monoclinic ZrO2, yttrium replacing zirconium next to strontium replacing zirconium by HSE06 -> binding energy Eb (Fermi energy at mid-gap, positive = bound) -0.29 eV, binding energy Eb (Fermi energy at the conduction band edge, positive = bound) -0.29 eV
ordered Hf0.5Zr0.5O2 (Pc, monoclinic), magnesium replacing hafnium next to lanthanum replacing hafnium, an ordered alloy by r²SCAN (remark: the host may rearrange around Mg_Hf(+1); a lower state of Mg_Hf(+1) may be missing) -> binding energy Eb (La_Hf⁻¹ + Mg_Hf⁺¹ → (La_Hf-Mg_Hf)⁰, positive = bound) 1.36 eV
ferroelectric orthorhombic HfO2, tantalum replacing hafnium next to scandium replacing hafnium by r²SCAN (remark: some electrons of Sc_Hf–Ta_Hf(-6) may be the host's own; Sc_Hf–Ta_Hf(-6) may not be converged; some electrons of Ta_Hf(-5) may be the host's own; Ta_Hf(-5) may not be converged) -> binding energy Eb (Sc_Hf⁻¹ + Ta_Hf⁻⁵ → (Sc_Hf-Ta_Hf)⁻⁶, positive = bound) -0.64 eV
beta-SiC, vacancy on the silicon sublattice next to carbon on the silicon site by r²SCAN (remark: C_Si–v_Si(+1) can rearrange into a lower defect; C_Si–v_Si can rearrange into a lower defect; v_Si(+1) can rearrange into a lower defect; v_Si can rearrange into a lower defect) -> binding energy Eb (C_Si⁰ + V_Si⁺¹ → (C_Si-V_Si)⁺¹, positive = bound) 0.58 eV
bixbyite In2O3 (Ia-3), Mg on In's site next to Si on In's site by PBE0 -> binding energy Eb (Mg_In⁰ + Si_In⁺¹ → (Mg_In-Si_In)⁺¹, positive = bound) 0.69 eV, binding energy Eb (Mg_In⁻¹ + Si_In⁺¹ → (Mg_In-Si_In)⁰, positive = bound) 0.46 eV
β-Ga2O3, silicon replacing gallium next to chlorine replacing oxygen by PBE0 -> binding energy Eb (Cl_O⁺¹ + Si_Ga⁺¹ → (Cl_O-Si_Ga)⁺², positive = bound) -1.16 eV